Fe2Rh [I4/mmm] was studied in r2SCAN, where its states at the Fermi level per eV per atom of its element (Fe 3d) equals 0.54 and its states at the Fermi level per eV per atom of its element (Rh 4d) equals 0.21.
Within r²SCAN+rVV10, C12H12Cl4N2Pt [P-1] is found to have a distance to the next valence band of 0.03 eV.
Within r2SCAN, ScNiRu2B [P4/mmm] is found to have a resistivity times mean free path along worst axis of 25.4 ×10⁻¹⁶ Ω m² and a spin polarisation of current of -1 %.
Within r2SCAN, the (011) face of Rh2InSi [Pnma] is found to have a surface energy of 1.11 J/m2.
Ra2AuInO4 [P4/mmm] ((110) biaxial strain, ε = -0.75%) was studied in B3PW91, where its computed smallest direct gap equals 3.312 eV.
Within r2SCAN, Ba3ZnIr2O9 [P63/mmc] is found to have an electrons per atom (filled shells, Ba 5p) of 5.9, a band centre from the valence band top (filled shells, Ba 5p) of -11.70 eV, an electrons per atom (filled shells, Zn 3d) of 9.9, a band centre from the valence band top (filled shells, Zn 3d) of -5.67 eV, an electrons per atom (filled shells, Ir 5d) of 6.4 and a band centre from the valence band top (filled shells, Ir 5d) of -4.68 eV.
Within rSCAN, VW3 [Immm] is found to have a computed band gap of 0.00 eV.
Within r²SCAN+U+rVV10, Cs3WCl7 [P4/mbm] is found to have a distance to the next valence band of its spin of 0.01 eV.
Within r2SCAN, Y4CSeS2 [P2/m] is found to have an absorption of a small sphere in water (400 to 700 nm) of 20 μm²/μm³ and an absorption of a small sphere in water (700 to 1350 nm) of 18 μm²/μm³.
Within r2SCAN, Ba3B6O11(OH)2 [Pc] (at 600 K) is found to have a cubic forces at classical thermal displacements percent of harmonic of 18, a four phonon percent of heat carrying phonons scattering of 27 and a tunnelling percent of conductivity of 59.
Within r²SCAN+rVV10, PdV2Se2S4 [C2/m] is found to have an elastic constant (C46) of -2.1 GPa.
triclinic EuBO3 was studied in r2SCAN, where its magnetisation equals 1.18 T.
Sr3Ni2O5 [Immm] was studied in r²SCAN+U+rVV10, where its computed least direct gap equals 0.90 eV.
The (20-1) face of Ba2Mn2As2O [C2/m] (outermost layer As, subsurface Mn) was studied in r2SCAN, where its surface energy equals 0.95 J/m2.
Within HSE06, Na6HgCl8 [Fm-3m] is found to have a computed band gap of 4.00 eV.
TlZn3GaO6 [R3m] was studied in r²SCAN shifted to the HSE06 gap, where its refractive index at long wavelengths equals 2.05, its electronic permittivity equals 4.20, its refractive index at 589 nm equals 2.21, its birefringence at long wavelengths equals 0.009, its birefringence at 589 nm equals 0.025 and its onset of direct absorption at 1 per μm equals 2.24 eV.